Calculated properties

K2Li4BiAs [Pmm2] was studied in PBEsol, where its unit cell volume (8 atoms) equals 204.9 Å³.

Sc2N [P63mc] was studied in LDA, where its unit cell volume equals 91.50 Å³ and its number of formula units Z equals 2.

Within r2SCAN, LaBi<sub>3</sub>O<sub>4</sub>S<sub>2</sub> [Pc, monoclinic] is found to have a volume of the unit cell of 370.8 Å³ and a number of formula units Z of 2.

Ti<sub>2</sub>Ni<sub>3</sub> [C2/m, monoclinic] was studied in PBEsol, where its cell volume V (10 atoms) equals 123.3 Å³.

Within r2SCAN+rVV10, LaRhSi<sub>3</sub> [Fmm2, orthorhombic] is found to have a unit cell volume of 357.3 Å³ and a number of atoms in the cell of 20.

Within HSE06, ScAlO<sub>3</sub> [P2<sub>1</sub>/m, monoclinic] is found to have a volume of the conventional unit cell of 118.2 Å³, a number of atoms in the cell of 10 and a volume per atom of 11.82 Å³.

Within PBEsol, spinel Co<sub>2</sub>TiO<sub>4</sub> [Fd-3m, cubic] is found to have a volume of the conventional unit cell of 573.2 Å³ and a number of formula units Z of 8.

HfTiN2 [R-3m] was studied in PBEsol, where its conventional cell volume (hexagonal axes) equals 124.8 Å³, its number of formula units Z equals 3 and its volume per atom equals 10.40 Å³.